Compound, Symmetry, Method, Result
Pd₈In₂As, Immm, r2SCAN, average net Bader charge per Pd atom -0.23 e; average net Bader charge per In atom 0.81 e; average net Bader charge per As atom 0.22 e
Rh₂TaGe, Cmcm, r2SCAN, average net Bader charge per Rh atom -0.78 e; average net Bader charge per Ta atom 1.55 e; average net Bader charge per Ge atom 0.02 e
Pd₁₂AgAl₃, P4/mmm, r2SCAN, average net Bader charge per Pd atom -0.46 e; average net Bader charge per Ag atom 0.16 e; average net Bader charge per Al atom 1.77 e
Ca2AlRuO6, P4/mmm, r2SCAN, average net Bader charge per Ca atom 1.64 e; average net Bader charge per Al atom 2.61 e; average net Bader charge per Ru atom 2.15 e; average net Bader charge per O atom -1.34 e
Sc3CrC4, Immm, r2SCAN, average net Bader charge per Sc atom 1.65 e; average net Bader charge per Cr atom 0.62 e; average net Bader charge per C atom -1.39 e
RhCu₄Zn₅, P4/mmm, r2SCAN, average net Bader charge per Rh atom -0.56 e; average net Bader charge per Cu atom -0.15 e; average net Bader charge per Zn atom 0.23 e
Mn₂C, Pbcn, r2SCAN, average net Bader charge per Mn atom 0.77 e; average net Bader charge per C atom -1.53 e
SrPdAu₁₁, C2/m, r2SCAN, average net Bader charge per Sr atom 1.52 e; average net Bader charge per Pd atom -0.01 e; average net Bader charge per Au atom -0.14 e
α-uranium disilicide, -, r2SCAN, average net Bader charge per U atom 1.38 e; average net Bader charge per Si atom -0.69 e
NbAu, P4/mmm, r2SCAN, average net Bader charge per Nb atom 1.01 e; average net Bader charge per Au atom -1.01 e
Cs₃AcAs₂O₆, P3̄m1, r2SCAN, average net Bader charge per Cs atom 0.83 e; average net Bader charge per Ac atom 2.33 e; average net Bader charge per As atom 1.62 e; average net Bader charge per O atom -1.35 e
Mn2CoSi, I4/mmm, r2SCAN, average net Bader charge per Mn atom 0.28 e; average net Bader charge per Co atom -0.39 e; average net Bader charge per Si atom -0.17 e
MnPd7P2, I4/mmm, r2SCAN, average net Bader charge per Mn atom 0.96 e; average net Bader charge per Pd atom -0.15 e; average net Bader charge per P atom 0.04 e
ZrVGe, I4/mmm, r2SCAN, average net Bader charge per Zr atom 1.35 e; average net Bader charge per V atom 0.48 e; average net Bader charge per Ge atom -1.82 e
Hf₆BP₂, P6̄2m, r2SCAN, average net Bader charge per Hf atom 0.98 e; average net Bader charge per B atom -1.93 e; average net Bader charge per P atom -1.98 e
Ag₂CuPdF₆, P2₁/c, r2SCAN+U, average net Bader charge per Ag atom 0.80 e; average net Bader charge per Cu atom 1.43 e; average net Bader charge per Pd atom 1.31 e; average net Bader charge per F atom -0.72 e
MnTaTe4, C2/m, r2SCAN+rVV10, average net Bader charge per Mn atom 0.90 e; average net Bader charge per Ta atom 1.42 e; average net Bader charge per Te atom -0.58 e
Li₆IrO₆, R3̄, r2SCAN, average net Bader charge per Li atom 0.90 e; average net Bader charge per Ir atom 2.23 e; average net Bader charge per O atom -1.27 e
YCoNiGa₂, I4̄m2, r2SCAN, average net Bader charge per Y atom 1.75 e; average net Bader charge per Co atom -0.42 e; average net Bader charge per Ni atom -0.59 e; average net Bader charge per Ga atom -0.37 e
GeTaS₂, P6₃/mmc, r2SCAN, average net Bader charge per Ge atom 0.34 e; average net Bader charge per Ta atom 1.67 e; average net Bader charge per S atom -1.01 e
C9H8OS, P212121, r2SCAN+rVV10, average net Bader charge per O atom -1.34 e; average net Bader charge per S atom 1.33 e
AgIn₂Ga₅, P2₁/m, r2SCAN, average net Bader charge per Ag atom -0.36 e; average net Bader charge per In atom 0.36 e; average net Bader charge per Ga atom -0.07 e
LiMgPdSn, F4̄3m, r2SCAN, average net Bader charge per Li atom 0.85 e; average net Bader charge per Mg atom 1.56 e; average net Bader charge per Pd atom -1.70 e; average net Bader charge per Sn atom -0.71 e
YMg3Zn, P21/m, r2SCAN, average net Bader charge per Y atom 1.28 e; average net Bader charge per Mg atom 0.68 e; average net Bader charge per Zn atom -3.31 e
Cu5RuBr12, C2/m, r2SCAN+U+rVV10, average net Bader charge per Cu atom 0.76 e; average net Bader charge per Ru atom 0.92 e; average net Bader charge per Br atom -0.39 e
LaYIn, I4mm, r2SCAN, average net Bader charge per La atom 0.60 e; average net Bader charge per Y atom 0.99 e; average net Bader charge per In atom -1.59 e
NaAg4F5, I4/m, r2SCAN, average net Bader charge per Na atom 0.90 e; average net Bader charge per Ag atom 0.72 e; average net Bader charge per F atom -0.76 e
Sr₂FeRhO₆, R3̄, r2SCAN+U, average net Bader charge per Sr atom 1.64 e; average net Bader charge per Fe atom 1.92 e; average net Bader charge per Rh atom 1.81 e; average net Bader charge per O atom -1.17 e
W₅CrIr₆, Immm, r2SCAN, average net Bader charge per W atom 0.92 e; average net Bader charge per Cr atom 0.93 e; average net Bader charge per Ir atom -0.92 e
La₃PSe₂, P3̄m1, r2SCAN+rVV10, average net Bader charge per La atom 1.60 e; average net Bader charge per P atom -1.85 e; average net Bader charge per Se atom -1.48 e
Cs₄SnSiSe₆, Cm, r2SCAN+rVV10, average net Bader charge per Cs atom 0.80 e; average net Bader charge per Sn atom 1.25 e; average net Bader charge per Si atom 2.19 e; average net Bader charge per Se atom -1.11 e
Tl₂YInCl₆, R3, r2SCAN+rVV10, average net Bader charge per Tl atom 0.77 e; average net Bader charge per Y atom 2.17 e; average net Bader charge per In atom 0.82 e; average net Bader charge per Cl atom -0.75 e